| Compound | Space group | System | Functional | Result |
|---|---|---|---|---|
| Ag2AuBr6 | P21/c | - | r2SCAN+rVV10 | silver electric field gradient (EFG) asymmetry parameter 0.83 |
| ZnTa2N4 | Fd-3m, cubic | - | DFT (r2SCAN) | nitrogen electric field gradient (EFG) asymmetry parameter 0.00; N quadrupolar coupling constant CQ (absolute value) 0.666 MHz; highest-frequency N NQR line 0.500 MHz |
| Ba4YSn3O12 | Im-3m, cubic | - | DFT (r2SCAN) | tin electric field gradient (EFG) asymmetry parameter 0.00 |
| TlCu3S3 | Pm-3n, cubic | - | DFT (r2SCAN) | sulfur electric field gradient (EFG) asymmetry parameter 0.00; S quadrupolar coupling constant CQ (absolute value) 15.0 MHz; highest-frequency S NQR line 7.50 MHz |
| MnRuIrSi | F-43m, cubic | Mössbauer signal from 99Ru nuclei | DFT (r2SCAN) | ruthenium electric field gradient (EFG) asymmetry parameter 0.00 |
| TaMoPt2 | I4/mmm, tetragonal | - | DFT (r2SCAN) | tantalum electric field gradient (EFG) asymmetry parameter 0.00; molybdenum electric field gradient (EFG) asymmetry parameter 0.00 |
| HfRhIrCu | Pmmm, orthorhombic | - | DFT (r2SCAN) | hafnium electric field gradient (EFG) asymmetry parameter 0.73; zz component of the Rh electric-field-gradient tensor in its principal axis system -7.00 ×10²¹ V/m²; rhodium electric field gradient (EFG) asymmetry parameter 0.34 |
| NaBa4B3N6 | Im-3m, cubic | - | DFT (r2SCAN) | boron electric field gradient (EFG) asymmetry parameter 0.00; B quadrupolar coupling constant CQ (absolute value) 3.34 MHz; highest-frequency B NQR line 1.67 MHz; zz component of the N electric-field-gradient tensor in its principal axis system -0.40 ×10²¹ V/m²; nitrogen electric field gradient (EFG) asymmetry parameter 0.00; N quadrupolar coupling constant CQ (absolute value) 0.200 MHz |
| TiCo2Au | P4/mmm, tetragonal | - | DFT (r2SCAN) | titanium electric field gradient (EFG) asymmetry parameter 0.00; zz component of the Co electric-field-gradient tensor in its principal axis system -1.04 ×10²¹ V/m² |
| Hf2Ir5Sn | Pbam | - | DFT (r2SCAN) | hafnium electric field gradient (EFG) asymmetry parameter 0.35; zz component of the Sn electric-field-gradient tensor in its principal axis system -5.69 ×10²¹ V/m²; tin electric field gradient (EFG) asymmetry parameter 0.97 |
| Hf2Pt | I4/mmm, tetragonal | - | DFT (r2SCAN) | hafnium electric field gradient (EFG) asymmetry parameter 0.00 |
| HgSnAs2 | I-42d, tetragonal | - | r2SCAN+rVV10 | tin electric field gradient (EFG) asymmetry parameter 0.00; zz component of the As electric-field-gradient tensor in its principal axis system -10.4 ×10²¹ V/m²; arsenic electric field gradient (EFG) asymmetry parameter 0.71; As quadrupolar coupling constant CQ (absolute value) 78.1 MHz; highest-frequency As NQR line 42.2 MHz |
| BaPdPt2Ga4 | R-3m | - | DFT (r2SCAN) | barium electric field gradient (EFG) asymmetry parameter 0.00; palladium electric field gradient (EFG) asymmetry parameter 0.00 |
| WMnPt2 | P4/mmm, tetragonal | - | DFT (r2SCAN) | tungsten electric field gradient (EFG) asymmetry parameter 0.00; zz component of the Mn electric-field-gradient tensor in its principal axis system -0.99 ×10²¹ V/m²; manganese electric field gradient (EFG) asymmetry parameter 0.00; Mn quadrupolar coupling constant CQ (absolute value) 7.88 MHz; highest-frequency Mn NQR line 2.36 MHz |
| Ta2Pt9In | P4/mmm, tetragonal | - | DFT (r2SCAN) | tantalum electric field gradient (EFG) asymmetry parameter 0.00; zz component of the In electric-field-gradient tensor in its principal axis system 3.37 ×10²¹ V/m²; indium electric field gradient (EFG) asymmetry parameter 0.00 |
| TaAgAu | P4/nmm, tetragonal | - | DFT (r2SCAN) | tantalum electric field gradient (EFG) asymmetry parameter 0.00; zz component of the Ag electric-field-gradient tensor in its principal axis system 1.17 ×10²¹ V/m²; silver electric field gradient (EFG) asymmetry parameter 0.00 |